crystal; symmetry; functional; result
La3AgMn4O12; P2, #3; r²SCAN+U; "distance to the convex hull 33 meV per atom; density of states at the Fermi level 0.12 per eV per atom; Sommerfeld parameter γ from the bare DOS at EF 5.6 mJ/(mol K²); ρ 6.78 g/cm3"
CsTlI4; P21/c, #14; r²SCAN+rVV10; "heat capacity at 50 K and constant volume 112.8 J/(mol K); heat capacity at 100 K and constant volume 136.2 J/(mol K); heat capacity at 200 K and constant volume 145.8 J/(mol K); heat capacity at 298 K and constant volume 148.2 J/(mol K); heat capacity at 600 K and constant volume 149.4 J/(mol K); heat capacity at 1000 K and constant volume 149.4 J/(mol K)"